Computed values

Li2CeN2 (space group P-3m1) / DFT-r2SCAN / unit-cell volume: 59.95 Å³ / number of formula units Z: 1 / volume per atom: 11.99 Å³
Zn₆K₂O₇ (space group P4₂/mnm) / DFT-r2SCAN / unit cell volume: 388.8 Å³ / number of formula units Z: 2
In₂SrP₂ (space group R-3m) / DFT-r2SCAN / conventional cell volume (hexagonal axes, Z = 3): 396.7 Å³
Au2InSi3 (space group P-4m2) / MS2 / cell volume V (6 atoms): 116.1 Å³